First-principles data

Task: estimate the r2SCAN+rVV10 result for amorphous Zr47Si29Y24 oxide (remark: a learned potential made the glass).
Answer: density ρ 4.54 g/cc

Task: estimate the PBEsol result for TlIBr6 (R-3m, rhombohedral).
Answer: density ρ 4.507 g/cc, average nearest-neighbor distance ⟨d_NN⟩ 2.834 Å, a-axis length 7.217 Å, unit cell dimension c 19.86 Å and average distance from the Br site to the atoms in its nearest-neighbour shell 2.668 Å

Task: estimate the PBEsol result for RbRuO3 (P2_1/c, monoclinic) (remark: not the ground state).
Answer: density ρ 3.724 g/cc, average nearest-neighbor distance ⟨d_NN⟩ 1.997 Å, a-axis length 7.273 Å, lattice constant b 5.484 Å, unit cell dimension c 11.76 Å and β (conventional cell) 116.8 °

Q: What does r2SCAN+rVV10 give for Cd2AsSe4F (P1, triclinic)?
A: The density ρ is 5.22 g/cc, the energy relative to competing phases is 51 meV/atom and the cohesive energy is 2.91 eV/atom.

Q: What does r2SCAN+rVV10 give for a-Bi0.59Hf0.22Nb0.19O1.8 (remark: a learned potential made the glass)?
A: The density ρ is 7.996 g/cc, the modulus of elasticity is 64.461 GPa, the average cation coordination is 5.616, the bond length averaged over all bonds is 2.192 Å and the formation energy is -2.271 eV/atom.

Q: What does r2SCAN+U+rVV10 give for FeTiSnO6 (P42nm)?
A: The density ρ is 5.41 g/cc and the energy relative to competing phases is 125 meV/atom.

Q: What does r2SCAN+rVV10 give for ZrSn2Te4 (Pbam, orthorhombic)?
A: The density ρ is 5.84 g/cc, the energy relative to competing phases is 56 meV/atom and the cohesive energy is 3.83 eV/atom.

Task: estimate the r2SCANh result for In16O17 (Cm, monoclinic).
Answer: density ρ 5.95 g/cc and energy relative to competing phases 45 meV/atom

Task: estimate the r2SCAN+rVV10 result for BaAu4Bi12 (Im-3, cubic).
Answer: density ρ 10.86 g/cc, energy relative to competing phases 41 meV/atom, cohesive energy 2.95 eV/atom and DOS at E_F 0.38 per eV per atom

Task: estimate the r²SCAN result for Hf6Zr2C (Pmn2_1, orthorhombic).
Answer: density ρ 11.26 g/cc, energy relative to competing phases 53 meV/atom, cohesive energy 6.57 eV/atom and DOS at E_F 0.58 per eV per atom

Task: estimate the r2SCAN+rVV10 result for a-Ga10Ge25Se65 (remark: a learned potential made the glass).
Answer: density ρ 4.31 g/cc

Task: estimate the r²SCAN result for ordered Ga0.75Al0.25P (I-42m, tetragonal).
Answer: density ρ 3.67 g/cc, energy relative to competing phases 3 meV/atom and cohesive energy 3.78 eV/atom